Simulation summary

| compound | symmetry | method | remark | result |
|---|---|---|---|---|
| niobium molybdenum nitride NbMo<sub>3</sub>N<sub>4</sub> | P-3m1, #164 | PET-OMAD-S (machine-learned potential) | - | unit cell volume (Z = 1) 79.89 Å³ |
| calcium magnesium cobalt hydride CaMg<sub>3</sub>Co<sub>2</sub>H<sub>12</sub> | P-4m2, #115 | r²SCAN | - | unit-cell volume 137.3 Å³; number of formula units Z 1 |
| ordered ZrS<sub>0.25</sub>Se<sub>1.75</sub> | C2, #5 | DFT-LDA | - | unit cell volume 702.4 Å³; number of atoms in the cell 24; volume per atom 29.27 Å³ |
| hafnium telluride HfTe<sub>4</sub> | P4/mcc, #124 | LAK | - | unit cell volume 340.0 Å³; number of atoms in the cell 10 |
| Cr-Cu compound CrCu<sub>3</sub> | I4/mmm, #139 | GGA-PBEsol | - | unit cell volume 96.16 Å³; number of formula units Z 2; volume per atom 12.02 Å³ |
| La<sub>2</sub>YTl<sub>3</sub>S<sub>3</sub>TeSe<sub>2</sub> | P1, #1 | TM | - | unit-cell volume (Z = 1) 358.8 Å³ |
| clinoenstatite (magnesium metasilicate) | P2<sub>1</sub>/c, #14 | r²SCAN | - | cell volume V 413.6 Å³; number of atoms in the cell 40; volume per atom 10.34 Å³ |
| Sn2Zr2CGe3 | R3m | r²SCAN | - | unit cell volume (hexagonal axes, Z = 3) 595.7 Å³ |
| Y-Sc-Rh-Pd compound YSc<sub>5</sub>Rh<sub>3</sub>Pd<sub>3</sub> | Imm2, #44 | r²SCAN | - | unit cell volume 426.8 Å³; number of formula units Z 2; volume per atom 17.79 Å³ |
| AlGa3O4F4 | P-6m2 | DFT-LDA | - | unit cell volume 132.9 Å³; number of atoms in the cell 12 |
| ordered Ta<sub>0.5</sub>Nb<sub>0.5</sub>C | P-6m2, #187 | GGA-PBE | - | unit cell volume (4 atoms) 46.37 Å³ |
| W-Nb-Mo-Co compound WNb<sub>2</sub>Mo<sub>3</sub>Co<sub>7</sub> | R3m, #160 | MACE-MPA-0 (machine-learned potential) | - | cell volume (hexagonal axes, Z = 3) 510.4 Å³ |
| NbSn<sub>2</sub>Se<sub>3</sub>S<sub>3</sub> | R3, #146 | r2SCAN+D3(BJ) | - | unit cell volume (hexagonal axes, 27 atoms) 657.0 Å³ |
| TiCrC2 | P4/mmm | GGA-PBE | doubtful | unit cell volume 36.87 Å³; number of formula units Z 1 |
| Co-Pd-Fe compound Co<sub>3</sub>Pd<sub>2</sub>Fe<sub>3</sub> | P3m1, #156 | GGA-PBEsol | - | cell volume (Z = 1) 95.73 Å³; volume per atom 11.97 Å³ |
| Sr-Ag-Au compound SrAg<sub>2</sub>Au | R3m, #160 | r²SCAN | - | conventional cell volume (hexagonal axes, Z = 3) 295.3 Å³; volume per atom 24.61 Å³ |
| B<sub>5</sub>P<sub>3</sub>As<sub>2</sub> | R3m, #160 | GFN1-xTB (tight binding) | - | volume of the conventional unit cell (hexagonal axes, Z = 3) 372.0 Å³ |
| V3Sb2Se3 | P-62m | PET-OMat-S (machine-learned potential) | - | conventional cell volume 164.1 Å³; number of atoms in the cell 8 |
| Mg<sub>4</sub>Hf<sub>4</sub>Cu<sub>3</sub>AgAu<sub>4</sub> | P-43m, #215 | GGA-PBEsol | - | volume of the conventional unit cell 273.3 Å³; number of formula units Z 1 |
| Ti4GaSn | P-6m2 | optB88-vdW | - | cell volume 104.3 Å³; number of atoms in the cell 6 |
| Pt-Hg compound PtHg<sub>7</sub> | Fm-3m, #225 | r²SCAN | - | conventional cell volume (32 atoms) 706.4 Å³; volume per atom 22.08 Å³ |
| MoTeSe | P-6m2, #187 | vdW-DF-cx | - | unit cell volume (6 atoms) 133.5 Å³ |
| HfZr<sub>2</sub>GeO<sub>8</sub> | P-4m2, #115 | MACE-MPA-0 (machine-learned potential) | - | volume of the conventional unit cell 136.3 Å³; number of atoms in the cell 12 |
| WTeO6 | P21 | r²SCAN | - | unit-cell volume 207.9 Å³; number of atoms in the cell 16 |